[DFT (r2SCAN)] Cu-Zn-Ga compound Cu4Zn3Ga (#123), (113) surface plane: specific surface energy = 1.35 J m⁻²
[r2SCAN+D4] BiCu2SbS4 (Cm), (010) surface: specific surface energy = 0.51 J m⁻²
[DFT (r2SCAN)] Rh2Te3 (R-3c), (01-12) surface: specific surface energy = 0.50 J m⁻²
[DFT (r2SCAN)] Fe-Rh-In compound FeRhIn6 (#31), (110) surface plane: specific surface energy = 0.86 J m⁻²
[r2SCAN+rVV10] CuAlSi2N4(110) surface (#82): specific surface energy = 3.42 J m⁻²
[r2SCAN+rVV10] SbI (C2/m), (10-1) surface: specific surface energy = 0.19 J m⁻²
[DFT (r2SCAN)] Zr5Ge3Te(001) surface (#63): specific surface energy = 1.40 J m⁻²
[r2SCAN+rVV10] LaGaTe2 (lanthanum gallium telluride) (#11), (001) surface plane: specific surface energy = 0.60 J m⁻²
[DFT (r2SCAN)] Ti-Ir-Pt-Al compound TiIrPtAl (#119), (112) surface plane, terminated by TiIrPtAl over TiIrPtAl: specific surface energy = 1.78 J m⁻²
[r2SCAN+rVV10] Pb2IClF2(113) surface (#99): specific surface energy = 0.37 J m⁻²
[DFT (r2SCAN)] Y-Co-Ni compound YCo3Ni2 (#191), (20-21) surface plane: specific surface energy = 2.06 J m⁻²
[DFT (r2SCAN)] ScFe4Al (F-43m), (110) surface, ending in half a plane of Fe over ScFe2Al: specific surface energy = 1.98 J m⁻²